FeF4 in P212121 by r²SCAN+U → magnetization 0.76 T
MoSi2-type Au2Al in I4/mmm, (110) plane strained biaxially by +3% by PBEsol (remark: without LO-TO splitting) → highest-frequency Γ mode without LO–TO splitting 249 1/cm
ordered Mg0.5Cd0.5Te in Pmn21, Te interstitial by r²SCAN+rVV10 with HSE06 band edges (remark: further charges may be stable) → trap level E_t − E_v (0/+1) 0.26 eV, trap depth E_c − E_t (0/+1) 2.09 eV, trap level E_t − E_v (-2/0) 2.25 eV, trap depth E_c − E_t (-2/0) 0.10 eV
Sc6Ni2Pd in Immm by r²SCAN → intraband plasma frequency 1.94 eV, rms band velocity at the Fermi level 1.79 ×10⁵ m/s, electrical resistivity times electron MFP 25.1 ×10⁻¹⁶ Ω m², minimum plasma frequency 1.59 eV, largest intraband plasma frequency 2.16 eV, ρ_0λ along the best axis 19.0 ×10⁻¹⁶ Ω m²
Nb2MoO6 in C2/m by r²SCAN+U shifted to the HSE06 gap → refractive index n (λ → ∞) 3.49, electronic contribution to the dielectric constant 12.2, optical constant n at 589 nm 2.62, long-wavelength birefringence 1.528, double refraction for 589 nm light 0.899, lowest photon energy with direct absorption coefficient α_dir ≥ 1 μm⁻¹ 0.81 eV
MnBe2 in P63/mmc by r²SCAN → theoretical band-gap energy 0.00 eV
BaZrWO6 in P-31c, electrons by HSE06 + SOC → Seebeck coefficient at 600 K and a carrier concentration of 1e+18 cm⁻³ -781 μV K⁻¹, Seebeck coefficient at 600 K and a carrier concentration of 1e+19 cm⁻³ -583 μV K⁻¹, Seebeck coefficient at 600 K and a carrier concentration of 1e+20 cm⁻³ -384 μV K⁻¹, Seebeck coefficient at 600 K and a carrier concentration of 1e+21 cm⁻³ -186 μV K⁻¹
NbFeSb in F-43m by r²SCAN → elastic stiffness constant C33 342 GPa, elastic stiffness constant C44 71.8 GPa, elastic stiffness constant C66 71.8 GPa